{"compound": "C7H5ClO2Ru", "space_group": "P21/c", "method": "r²SCAN+rVV10 shifted to the HSE06 gap", "refractive index at long wavelengths": 1.85, "electronic permittivity": 3.41, "refractive index at 589 nm": 1.89, "birefringence at long wavelengths": 0.146, "birefringence at 589 nm": 0.171, "Abbe number": 27}